First-principles data

Li2Cu5S5 in P63/mmc by DFT-r2SCAN -> enthalpy of formation -0.55 eV/atom
Ti6IrIn in No. 200 by DFT-r2SCAN -> plasma energy 1.94 eV, √⟨v_F²⟩ 1.38 ×10⁵ m/s, λ × ρ0 19.9 ×10⁻¹⁶ Ω m²
CaPd4In6 in No. 187 by DFT-r2SCAN -> hyperbolic window width 0.00 eV, mean interband ε″ (800–2500 nm) 51
CuAl5Te8 in No. 6, nonmagnetic calculation by r²SCAN+rVV10 -> D_calc 4.77 g/cm3, cohesive energy per atom 3.53 eV/atom
Ta3TeI7 in P63mc by r²SCAN+rVV10 shifted to the HSE06 gap -> n(0) 2.87, electronic part of the relative permittivity (εel) 8.25, index of refraction at 589 nm 2.87, birefringence in the long-wavelength limit 0.211, birefringence Δn at 589 nm 0.249, lowest photon energy with direct absorption coefficient α_dir ≥ 1 μm⁻¹ 1.30 eV
NbW3C4 in No. 42 by r²SCAN+rVV10 -> density of states within about 0.2 eV of the Fermi energy 0.334 states/eV per atom
SrBa2PbTeSe3 in Pm by optB88-vdW -> calculated direct band gap 2.179 eV
VCrRhIr in No. 47 by DFT-r2SCAN -> elastic constant C44 146 GPa, elastic constant C55 160 GPa, elastic constant C66 166 GPa
Na2Nb2Se3S in No. 156 by DFT-r2SCAN -> convex hull distance ΔE_hull 7 meV atom⁻¹, cohesive energy per atom 4.44 eV/atom, D_calc 5.26 g/cm3
Ni6Ga2H in No. 225 by DFT-r2SCAN -> real part of the dielectric constant at a wavelength of 633 nm -15, imaginary part of the dielectric function at 633 nm 25
Dy3BeCrS7 in No. 173, at T = 600 K by DFT-r2SCAN -> median phonon group velocity (heat-carrying modes, minimum-κ direction) 1.7 km/s, median lifetime of heat-carrying phonons along the direction of lowest thermal conductivity 6.9 ps
B19 MgCd by DFT-r2SCAN -> enthalpy of formation -0.10 eV/atom [experimental value: formation enthalpy -16.7 kJ/mol for MgCd, or -0.0867 eV/atom (298 K)]
Ga2GeSe4 in No. 66 by DFT-r2SCAN (remark: has imaginary modes) -> largest imaginary phonon frequency -120 cm-1, highest lattice vibrational frequency 290 cm-1
Bi5S7 in C2/m, (201) surface by r²SCAN+rVV10 -> WF 3.97 eV
MgMnB2O5 in No. 2 by DFT-r2SCAN -> total magnetic moment per atom 0.00 μB/atom
scandium monoxide in No. 59, (031) facet by DFT-r2SCAN (remark: on (031), next to Sc) -> Ea(NH3* dissociation, r2SCAN) 0.58 eV, r2SCAN transition-state energy for NH3 dissociation -0.528 eV